DFT results

According to DFT (r2SCAN), CoHfLa<sub>2</sub> (Pnma) has a reflectance (450 nm) of 63 %, a reflectance (550 nm) of 60 %, a reflectance (633 nm) of 62 % and a reflectance (650 nm) of 63 %.